Formula; Symmetry; Functional; Result; measured
C2O6SrZn; R-3, #148; r²SCAN shifted to the HSE06 gap; "ordinary refractive index at 589 nm 1.75; n (E ∥ c, λ = 589 nm) 1.56"; -
BiCl6CsPb; P312, #149; r²SCAN shifted to the HSE06 gap + spin-orbit coupling; "ordinary refractive index at 589 nm 1.95; n (E ∥ c, λ = 589 nm) 1.92"; -
bismuth sulphate (Bi2(SO4)3); P21/c, #14; r²SCAN shifted to the HSE06 gap + spin-orbit coupling; "refractive index at 589 nm at 9° to the c axis 1.82; index of refraction at 589 nm approximately perpendicular to the bc-plane 1.85; refractive index at 589 nm for light polarized along b 1.85"; -
Na2LiPaS4; P2/m; r²SCAN shifted to the HSE06 gap; "refractive index at 589 nm at 48° to the c axis 2.22; refractive index at 589 nm for light polarized along b 2.43; refractive index at 589 nm in a direction 30° from the a axis 2.51"; -
CoH4Rb; C2/m, #12; r²SCAN shifted to the HSE06 gap; "refractive index at 589 nm for light polarized along b 1.81; index of refraction for 589 nm light polarized perpendicular to the bc-plane 1.82; n (E ∥ c, λ = 589 nm) 3.62"; -
F7MoTl4; C2/m, #12; r²SCAN+U shifted to the HSE06 gap; "n (E ∥ c, λ = 589 nm) 1.94; refractive index at 589 nm for light polarized along b 1.99; index of refraction for 589 nm light polarized perpendicular to the bc-plane 2.05"; -
As3Ba4KO; I4/mcm, #140; r²SCAN+rVV10 shifted to the HSE06 gap; "ordinary refractive index at 589 nm 2.97; n (E ∥ c, λ = 589 nm) 2.91"; -
Na2InAlF6; R3; r²SCAN shifted to the HSE06 gap; "ordinary refractive index at 589 nm 1.58; n (E ∥ c, λ = 589 nm) 1.60"; -
Li5O5Os; C2/m, #12; r²SCAN shifted to the HSE06 gap; "index of refraction at 589 nm approximately perpendicular to the bc-plane 2.05; refractive index at 589 nm at 9° to the c axis 2.14; refractive index at 589 nm for light polarized along b 2.95"; -
Ba2MgMo4O22Se4; P1, #1; r²SCAN+U shifted to the HSE06 gap; "refractive index at 589 nm in a direction 25° from the a axis 2.04; refractive index at 589 nm at 30° to the c axis 2.09; RI at 589 nm (vibration direction 34° from b) 2.14"; -
Cl6H2Pu; C2/c, #15; r²SCAN+rVV10 shifted to the HSE06 gap; "refractive index at 589 nm in a direction 28° from the a axis 1.77; refractive index at 589 nm at 19° to the c axis 1.91; refractive index at 589 nm for light polarized along b 1.92"; -
Na2OsCl6; R-3; r²SCAN+rVV10 shifted to the HSE06 gap; "ordinary refractive index at 589 nm 2.00; n (E ∥ c, λ = 589 nm) 1.97"; -
Cs3LaBr6; C2/c; r²SCAN+rVV10 shifted to the HSE06 gap; "refractive index at 589 nm at 14° to the c axis 1.74; refractive index at 589 nm for light polarized along b 1.75; refractive index at 589 nm in a direction 23° from the a axis 1.76"; -
CrLi4O6V; C2, #5; r²SCAN+U shifted to the HSE06 gap; "RI (λ = 589 nm, ⊥ ab plane) 2.25; refractive index at 589 nm for light polarized along b 2.53; index of refraction along a at a wavelength of 589 nm 2.58"; -
Br6KScSn; P-31c, #163; r²SCAN+rVV10 shifted to the HSE06 gap; "ordinary refractive index at 589 nm 2.10; n (E ∥ c, λ = 589 nm) 1.96"; -
Br4Ga2I4Mn; C2/m, #12; r²SCAN+U+rVV10 shifted to the HSE06 gap; "refractive index at 589 nm for light polarized along b 1.94; refractive index at 589 nm in a direction 36° from the a axis 2.09; refractive index at 589 nm at 38° to the c axis 2.14"; -
C18H9BBrF2N3; P-1, #2; r²SCAN+rVV10 shifted to the HSE06 gap; "RI at 589 nm (vibration direction 43° from b) 1.60; refractive index at 589 nm in a direction 14° from the a axis 2.27; refractive index at 589 nm at 41° to the c axis 4.01"; -
AtCs3O; P63/mmc, #194; r²SCAN+rVV10 shifted to the HSE06 gap; "ordinary refractive index at 589 nm 1.96; n (E ∥ c, λ = 589 nm) 2.00"; -
thoreaulite (O6SnTa2); -; r²SCAN shifted to the HSE06 gap; "refractive index at 589 nm in a direction 42° from the a axis 2.34; refractive index at 589 nm for light polarized along b 2.36; refractive index at 589 nm at 44° to the c axis 2.53"; refractive index = 2.418 (at 589 nm, middle principal value)
Rb2S6Y2Zr; C2/m, #12; r²SCAN+rVV10 shifted to the HSE06 gap; "RI (λ = 589 nm, ⊥ ab plane) 2.22; index of refraction along a at a wavelength of 589 nm 2.41; refractive index at 589 nm for light polarized along b 2.42"; -
CaCs2S4Th; P2/m, #10; r²SCAN+rVV10 shifted to the HSE06 gap; "refractive index at 589 nm at 41° to the c axis 2.16; refractive index at 589 nm for light polarized along b 2.23; refractive index at 589 nm in a direction 24° from the a axis 2.24"; -
CsTlPbF4; I4mm; r²SCAN shifted to the HSE06 gap + spin-orbit coupling; "ordinary refractive index at 589 nm 1.79; n (E ∥ c, λ = 589 nm) 1.81"; -
BCuGdO5Ra; P4bm, #100; r²SCAN shifted to the HSE06 gap; "ordinary refractive index at 589 nm 2.27; n (E ∥ c, λ = 589 nm) 1.89"; -